According to DFT-r2SCAN, Al$_{2}$(SeO$_{4}$)$_{3}$ (aluminum selenate) (R-3) has an rms displacement of Al along c at 298 K of 0.075 Å, a r.m.s. amplitude of thermal vibration of Al transverse to the c-axis at T = 298 K of 0.073 Å, an rms displacement of Se along c at 298 K of 0.073 Å, a r.m.s. amplitude of thermal vibration of Se transverse to the c-axis at T = 298 K of 0.067 Å, an rms displacement of O along c at 298 K of 0.108 Å and a r.m.s. amplitude of thermal vibration of O transverse to the c-axis at T = 298 K of 0.101 Å. According to r2SCAN+rVV10, GaKGeTe$_{3}$ (Cmcm) has an interband contribution to ε$_{2}$ at 0.5 eV of 0.15, an interband contribution to ε$_{2}$ at 0.75 eV of 7.1, an interband contribution to ε$_{2}$ at 1 eV of 4.0, an interband contribution to ε$_{2}$ at 1.25 eV of 3.1, an interband contribution to ε$_{2}$ at 1.5 eV of 4.3 and an interband contribution to ε$_{2}$ at 2 eV of 6.0. According to v2-sregTM, Rh$_{3}$CeB (Pm-3m) (remark: doubtful: the average over energy may be far from the value at the Fermi level itself, and can even change the other way) has a density of states N(E) averaged over approximately E$_{F}$ ± 0.4 eV of 2.617 states/eV per atom. According to r2SCAN+rVV10, Ga$_{3}$Te$_{3}$I (Pnma) has a B/G ratio of 1.59, a speed of sound (longitudinal) of 2.53 km/s, a v$_{t}$ of 1.48 km/s, a mean sound speed of 1.64 km/s, a T$_{D}$ of 154 K and a κ$_{ph}$,min of 0.30 W/m·K. According to DFT-r2SCAN, NaH$_{2}$PO$_{4}$·H$_{2}$O (Pna2$_{1}$) has a wavenumber of the highest-lying longitudinal polar phonon of 3655 cm-1. According to r2SCAN+U and HSE06, MnGe$_{2}$F$_{6}$ (P2$_{1}$/c) has a band center of the strongest IR absorption of 429 cm-1, an intensity of the strongest IR band of 628 km/mol, a total infrared intensity of 2635 km/mol and a wavenumber of the highest-lying longitudinal polar phonon of 578 cm-1. According to DFT-r2SCAN, Cu$_{2}$IBr$_{4}$ (P1) has a Curie point temperature of 29 K, a molecular-field ordering temperature of 40 K, a Weiss temperature θ$_{W}$ of 40 K and a magnon energy bandwidth of 39 meV. According to DFT-r2SCAN, GeRuS (Pmn2$_{1}$) (remark: signs depend on the cell's orientation) has a r$_{33}$^ion of 1.20 pm/V, a r$_{51}$^ion of 1.48 pm/V, a r$_{13}$^ion of 0.63 pm/V, a r$_{23}$^ion of 0.93 pm/V and a r$_{42}$^ion of 0.61 pm/V.